At the r2SCAN+U level, MnO (space group P6$_3$/mmc, #194) shows a formation energy of -1.94 eV atom⁻¹. Experiment gives MnO (manganosite, Fm-3m) a formation enthalpy of -92 kcal/mol (298 K).
According to DFT (r2SCAN), Ca$_5$La$_4$Pd$_6$ (space group R3, #146) has a formation energy of -0.66 eV atom⁻¹.
At the r2SCAN+rVV10 level, FrIF (space group I4/mmm, #139) shows a formation energy of -1.92 eV atom⁻¹.
According to r2SCAN+rVV10, GaTaO$_4$ (space group P$\bar{4}$2c, #112) has a formation energy of -2.43 eV atom⁻¹.
According to DFT (r2SCAN), Re$_2$Pd$_2$Ag (space group P$\bar{3}$m1, #164) has a formation energy of -0.02 eV atom⁻¹.
At the r2SCAN+rVV10 level, CuFeGa$_2$Te$_4$ (space group P3m1, #156) shows a formation energy of -0.24 eV atom⁻¹.
At the DFT (r2SCAN) level, Sr$_2$LaAlO$_5$ (space group Fmmm, #69) shows a formation energy of -3.32 eV atom⁻¹.
According to DFT (r2SCAN), CrFeAs$_4$ (space group P2/m, #10) has a formation energy of -0.18 eV atom⁻¹.
According to r2SCAN+rVV10, CsKSe3 (space group Cmc21) has a formation energy of -0.95 eV atom⁻¹.
According to HSE06+D3, AgHgI (space group F$\bar{4}$3m, #216) has a formation energy of 0.02 eV atom⁻¹.
According to DFT (r2SCAN), Ti$_2$Os$_3$Sb$_2$ (space group R3m, #160) has a formation energy of -0.36 eV atom⁻¹.
At the DFT (r2SCAN) level, CaTa$_2$O$_6$ (space group C2/c, #15) shows a formation energy of -3.08 eV atom⁻¹.
According to r2SCAN+rVV10, LuRhIr$_2$B$_2$ (space group Cmmm, #65) has a formation energy of -0.75 eV atom⁻¹.
According to hybrid DFT (HSE06), rock-salt MgTe has a formation energy of -0.97 eV atom⁻¹. When MgTe (phase not stated) is measured, the formation enthalpy is -50 kcal/mol (298 K).
At the r2SCAN+rVV10 level, FeI$_3$ (space group P$\bar{3}$1m, #162) shows a formation energy of -0.28 eV atom⁻¹.
At the r2SCAN+U level, Ni2ScRuO6 (nickel scandium ruthenium oxide) (space group R3) shows a formation energy of -1.87 eV atom⁻¹.
At the r2SCAN+rVV10 level, Tl2O (space group P42/nmc) shows a formation energy of -0.58 eV atom⁻¹. When Tl2O (R-3m) is measured, the formation enthalpy is -175 kJ/mol (298 K).
According to r2SCAN+rVV10, CrS (space group Fm-3m) has a formation energy of -0.91 eV atom⁻¹. In the lab, CrS (phase not stated) shows a formation enthalpy of -155.7 kJ/mol (298 K).
According to DFT (r2SCAN), YAcO2Cl2 (space group Pmc21) has a formation energy of -3.46 eV atom⁻¹.
At the hybrid DFT (HSE06) level, Sr$_2$ZnTeO$_6$ (space group C2/m, #12) shows a formation energy of -2.05 eV atom⁻¹.
At the r2SCAN+rVV10 level, ordered TlI$_{0.25}$Cl$_{0.75}$ (space group Pm, #6) shows a formation energy of -1.06 eV atom⁻¹.
At the DFT (r2SCAN) level, Na$_2$Dy$_3$O(BO$_3$)$_3$ (space group Cm, #8) shows a formation energy of -3.11 eV atom⁻¹.
According to DFT (r2SCAN), ScNiPtGa4 (space group P4/mmm) has a formation energy of -0.69 eV atom⁻¹.
At the DFT-PBEsol level, PtB (space group P63/mmc) shows a formation energy of 0.03 eV atom⁻¹.